Calculated properties

tetragonal MnSiY(102) surface [P4/nmm, #129], Si termination above Y and Mn | DFT-r2SCAN | electron work function: 3.79 eV
rhombohedral Se$_6$VZr$_2$ [R-3, #148], atomically thin sheet, 1 layer | BEEF-vdW | electron work function: 5.85 eV
orthorhombic Ca$_4$PtZn$_3$(010) surface [Pmm2, #25], Ca$_2$PtZn termination above Ca$_2$Zn$_2$ | DFT-r2SCAN | electron work function: 2.97 eV
rhombohedral Dy$_4$P$_3$(01-15) surface [R-3m, #166] | DFT-r2SCAN | electron work function: 3.17 eV
hexagonal GeIrZn$_2$(0001) surface [P6$_3$/mmc, #194], 12.3 Å film | DFT-r2SCAN | electron work function: 3.86 eV
hexagonal AuGe$_2$In$_3$Yb$_3$(10-10) surface [P-62m, #189], 18.9 Å film | GAM | electron work function: 3.18 eV
orthorhombic Ta$_4$TiW$_3$(001) surface [Pmmm, #47], W termination above Ta | DFT-r2SCAN | electron work function: 4.84 eV
rhombohedral MgOSc$_2$(10-14) surface [R-3m, #166] | DFT-r2SCAN | electron work function: 3.32 eV
monoclinic TaTe$_4$W(100) surface [Cm, #8], Te termination above Te and Ta | r2SCAN+rVV10 | electron work function: 5.08 eV
monoclinic Hg$_2$Sr$_5$(11-1) surface [C2/c, #15] | DFT-PBEsol | electron work function: 2.64 eV
hexagonal PV$_2$(10-10) surface [P-62m, #189] | DFT-r2SCAN | electron work function: 4.34 eV
monoclinic N$_5$Pr$_6$(021) surface [C2/m, #12] | DFT-r2SCAN | electron work function: 2.59 eV
hexagonal In$_3$PdPt$_2$Sc$_3$(11-20) surface [P-62m, #189], 2 Sc termination above In | DFT-r2SCAN | electron work function: 3.81 eV
monoclinic HfN$_6$Zr$_5$(010) surface [C2/m, #12], Zr$_2$N$_2$ termination above HfZrN$_2$ | DFT-r2SCAN | electron work function: 2.87 eV
cubic PbTeZr$_6$(100) surface [Pm-3, #200] | r2SCAN+rVV10 | electron work function: 3.56 eV
TlHfTe2 [P-3m1], (10-12) surface | DFT-r2SCAN | electron work function: 3.74 eV